Computed values

At the r²SCAN+U level, Ni₂HfO₅ in #155 shows a magnetic moment of 0.00 μB per formula unit.
At the GGA-PBE level, NdMn₂Si₂ in #139 (remark: 4f moments left out) shows a net magnetisation per formula unit of 0.00 Bohr magnetons.